Simulation summary

optB86b-vdW run on cubic Laves phase LuAl2 (Fd-3m) finished: unit cell volume (Z = 8) = 457.4 Å³
MACE-MPA-0 (machine-learned potential) run on MnRhNi6 (Fmmm) finished: unit cell volume = 374.7 Å³, number of formula units Z = 4
PBE+D3 run on cadmium zinc selenide CdZn5Se6 (#156) finished: unit cell volume (12 atoms) = 282.4 Å³
DFT-PBE run on SiC (P63/mmc) finished: unit cell volume (Z = 2) = 34.13 Å³
DFT-PBEsol run on Ta3Ge2Si4 (#21) finished: unit cell volume (18 atoms) = 266.1 Å³
PET-OMAD-S+D3(BJ) (machine-learned potential) run on C4H2N10O7 (#7) finished: unit cell volume = 502.6 Å³, number of formula units Z = 2, volume per atom = 10.93 Å³
r²SCAN+rVV10 run on Cs2NaCo(CN)6 (Fm-3m) finished: unit cell volume = 1254 Å³, number of formula units Z = 4
DFT-PBE run on GaAlSb2 (P-4m2) finished: unit cell volume (4 atoms) = 119.9 Å³